{"compound": "ζ′-Au5Sn", "system": "at 15 GPa", "method": "HSE06", "electronic density of states near the Fermi level (within about 0.2 eV) [states/eV per atom]": 0.190}
{"compound": "Ru7Ir", "space_group": "Cmm2", "method": "LDA", "electronic density of states near the Fermi level (within about 0.2 eV) [states/eV per atom]": 0.780}
{"compound": "Zr2MoRh", "space_group": "P4/mmm", "method": "vdW-DF3-opt1", "electronic density of states near the Fermi level (within about 0.2 eV) [states/eV per atom]": 0.886, "mean Fermi velocity ⟨vF⟩ [10⁵ m/s]": 3.225}
{"compound": "Ti2NiB2", "space_group": "P4/mbm", "method": "TPSS", "electronic density of states near the Fermi level (within about 0.2 eV) [states/eV per atom]": 0.668}
{"compound": "La4Ag2InGa", "space_group": "R-3m", "method": "AM05", "electronic density of states near the Fermi level (within about 0.2 eV) [states/eV per atom]": 1.133}
{"compound": "WMoIrCo", "space_group": "Pmmm", "system": "+1.2% biaxial strain in the (001) plane", "method": "LDA", "electronic density of states near the Fermi level (within about 0.2 eV) [states/eV per atom]": 0.563, "mean Fermi velocity ⟨vF⟩ [10⁵ m/s]": 5.727}
{"compound": "Mn2CoSn(110)", "space_group": "F-43m", "system": "6.3 Å film", "method": "LDA", "electronic density of states near the Fermi level (within about 0.2 eV) [states/eV per atom]": 1.172, "largest local spin magnetic moment μ_spin [μB]": 3.455}
{"compound": "TaS2", "system": "sheet, two layers, parallel, S over S", "method": "LDA (VWN)", "electronic density of states near the Fermi level (within about 0.2 eV) [states/eV per atom]": 0.793}
{"compound": "Ti5In", "space_group": "Cmmm", "system": "+1.5% uniaxial strain along [010]", "method": "WC", "electronic density of states near the Fermi level (within about 0.2 eV) [states/eV per atom]": 1.391}
{"compound": "InAu2Sb(11-20)", "space_group": "P-6m2", "system": "4.3 Å film", "method": "sX-LDA", "remark": "doubtful", "electronic density of states near the Fermi level (within about 0.2 eV) [states/eV per atom]": 0.543}
{"compound": "La2AuGe(110)", "space_group": "Fm-3m", "system": "10.5 Å film", "method": "r²SCAN", "electronic density of states near the Fermi level (within about 0.2 eV) [states/eV per atom]": 0.849}
{"compound": "Mg2Pd6B", "space_group": "Fm-3m", "system": "+3% uniaxial strain along [110]", "method": "PBEsol", "electronic density of states near the Fermi level (within about 0.2 eV) [states/eV per atom]": 0.373, "strain energy Es [meV per atom]": 5.852, "σ (uniaxial, tension positive) [GPa]": 4.185}
{"compound": "CuAsSe", "space_group": "P-3m1", "method": "HSE06", "electronic density of states near the Fermi level (within about 0.2 eV) [states/eV per atom]": 0.222}
{"compound": "RuSe4", "space_group": "C2/m", "method": "LDA", "electronic density of states near the Fermi level (within about 0.2 eV) [states/eV per atom]": 0.330}
{"compound": "PdAg2", "space_group": "I4/mmm", "system": "(001) surface, 11.8 Å film", "method": "HSE06", "electronic density of states near the Fermi level (within about 0.2 eV) [states/eV per atom]": 0.280}
{"compound": "NiNbP2", "space_group": "P63/mmc", "system": "on the lattice of NiMoP2", "method": "HSE06", "electronic density of states near the Fermi level (within about 0.2 eV) [states/eV per atom]": 0.290}
{"compound": "Fe2Ni3Cu", "space_group": "P4/mmm", "method": "PBEsol", "electronic density of states near the Fermi level (within about 0.2 eV) [states/eV per atom]": 0.750, "spin polarisation near the Fermi level [%]": -38.07, "largest local spin magnetic moment μ_spin [μB]": 2.547}
{"compound": "SrAg5", "space_group": "P6/mmm", "method": "r²SCAN+SOC", "electronic density of states near the Fermi level (within about 0.2 eV) [states/eV per atom]": 0.368}
{"compound": "TaVNi6", "space_group": "Cmmm", "method": "BEEF-vdW", "electronic density of states near the Fermi level (within about 0.2 eV) [states/eV per atom]": 0.587}
{"compound": "Mg4ZnSn", "space_group": "P4/mmm", "method": "r²SCAN+SOC", "electronic density of states near the Fermi level (within about 0.2 eV) [states/eV per atom]": 0.328}
{"compound": "BaAuInGe2", "space_group": "I4mm", "method": "HSEsol+SOC", "electronic density of states near the Fermi level (within about 0.2 eV) [states/eV per atom]": 0.276}
{"compound": "Ta2NbIn2Se6(10-11)", "space_group": "R32", "system": "15.2 Å film", "method": "PBEsol", "electronic density of states near the Fermi level (within about 0.2 eV) [states/eV per atom]": 0.298}
{"compound": "WMo4Si3(101)", "space_group": "I4/mcm", "system": "4.4 Å film", "method": "r²SCAN+SOC", "electronic density of states near the Fermi level (within about 0.2 eV) [states/eV per atom]": 0.748}
{"compound": "ScZnIn2", "system": "(001)-cut slab, about 7 Å thick ({0001} on the underlying hexagonal axes)", "method": "LDA (VWN)", "remark": "doubtful", "electronic density of states near the Fermi level (within about 0.2 eV) [states/eV per atom]": 0.695}
{"compound": "WAlB (tungsten aluminum boride)", "space_group": "Cmcm", "method": "optPBE-vdW", "electronic density of states near the Fermi level (within about 0.2 eV) [states/eV per atom]": 0.217}
{"compound": "InSn", "space_group": "I41/amd", "system": "(110) surface, 3.4 Å film", "method": "PBEsol", "remark": "doubtful", "electronic density of states near the Fermi level (within about 0.2 eV) [states/eV per atom]": 0.681}
{"compound": "Fe4PtNi", "space_group": "P6/mmm", "system": "+2% biaxial strain in the (0001) plane, other dimensions held", "method": "LDA", "electronic density of states near the Fermi level (within about 0.2 eV) [states/eV per atom]": 1.368, "spin polarisation near the Fermi level [%]": 26.03, "largest local spin magnetic moment μ_spin [μB]": 1.998}
{"compound": "CsCl-type NiMn", "system": "+1.5% uniaxial strain along [001]", "method": "LAK", "electronic density of states near the Fermi level (within about 0.2 eV) [states/eV per atom]": 0.414, "mean Fermi velocity ⟨vF⟩ [10⁵ m/s]": 4.713, "spin polarisation near the Fermi level [%]": -25.07, "largest local spin magnetic moment μ_spin [μB]": 3.931, "strain energy Es [meV per atom]": 1.213, "σ (uniaxial, tension positive) [GPa]": 1.983}
{"compound": "ordered CuIn0.2Al0.8", "space_group": "P4/mmm", "method": "HSE06", "electronic density of states near the Fermi level (within about 0.2 eV) [states/eV per atom]": 0.229}
{"compound": "La3AlO", "space_group": "Pm-3m", "system": "+3.38% shear strain between [110] and [001]", "method": "optB88-vdW", "electronic density of states near the Fermi level (within about 0.2 eV) [states/eV per atom]": 0.530, "strain energy Es [meV per atom]": 3.100, "τ [GPa]": 1.132}
{"compound": "Pd2CuIn", "space_group": "I4/mmm", "method": "N12", "electronic density of states near the Fermi level (within about 0.2 eV) [states/eV per atom]": 0.246, "mean Fermi velocity ⟨vF⟩ [10⁵ m/s]": 10.24, "direction-averaged Drude plasma frequency [eV]": 6.906, "bare in-plane plasma frequency ωp,ab [eV]": 6.068, "c-axis unscreened plasma energy [eV]": 8.332, "product of resistivity and electron mean free path, averaged over directions [10⁻¹⁶ Ω m²]": 11.12}
{"compound": "LaRhSi", "space_group": "P4/nmm", "method": "BEEF-vdW", "electronic density of states near the Fermi level (within about 0.2 eV) [states/eV per atom]": 0.900}